Calculated properties

O5 Se1 Sr2 (No. 107) by r2SCAN (remark: signs depend on the cell's orientation) => electro-optic coefficient r<sub>33</sub> -1.97 pm/V, electro-optic coefficient r<sub>51</sub> 1.63 pm/V, electro-optic coefficient r<sub>13</sub> -0.34 pm/V
Ag2 Al2 Y1 (No. 129) by r2SCAN => partial DOS of Y 4d states at E<sub>F</sub> per eV and Y atom 0.93, partial DOS of Ag 4d states at E<sub>F</sub> per eV and Ag atom 0.071, partial DOS of Al 3p states at E<sub>F</sub> per eV and Al atom 0.46
YPt<sub>3</sub> (111)/Ti<sub>2</sub>Se (010) by r²SCAN+rVV10 => W<sub>sep</sub> 3.23 J/m², shortest nearest-neighbour distance across the interface 2.38 Å, junction contact potential 0.650 eV
S4 Sn1 Ti1 (No. 12) by r²SCAN+rVV10 => stiffness coefficient c<sub>46</sub> -15.1 GPa
MgNiRuP2 (I-4m2) by r2SCAN => width of the photon-energy range with hyperbolic dispersion 0.00 eV, mean interband ε″ (800–2500 nm) 34
Co1 Mn6 Ni4 Pt1 (No. 38) by PBEsol => electronic DOS in a window of about ±0.4 eV centered on the Fermi energy 0.759 states/eV per atom, spin polarization near the Fermi level -11.65 %, max. atomic spin moment m<sub>s</sub> 3.502 Bohr magnetons
B1 Pt3 Rh1 (No. 71) by r2SCAN => atomic volume 13.7 Å^3/atom
kieserite-type MnSeO<sub>4</sub>·H<sub>2</sub>O by r²SCAN+U => ratio of bulk to shear moduli (K/G) 2.29, speed of sound (longitudinal) 4.41 km s⁻¹, speed of sound (transverse waves) 2.32 km s⁻¹, average sound velocity 2.59 km s⁻¹, θ<sub>D</sub> 342 K, κ<sub>min</sub> 0.99 W m⁻¹ K⁻¹